We ran BEEF-vdW on NbFeAl in Cmcm and found that its unit-cell volume (Z = 8) is 348.7 Å³.

We ran r2SCAN on Sn2Cd3Te5 in R-3m and found that its unit-cell volume (hexagonal axes) is 891.7 Å³, its number of atoms in the cell is 30 and its volume per atom is 29.72 Å³.

We ran PET-OMat-S (machine-learned potential) on K$_{2}$LiAlH$_{6}$ in Fm$\bar{3}$m and found that its unit-cell volume (Z = 4) is 478.1 Å³ and its volume per atom is 11.95 Å³.

When SrMg$_{4}$Rh$_{2}$ in P4$_{2}$/mnm is calculated with r2SCAN, the unit-cell volume (14 atoms) is 292.7 Å³.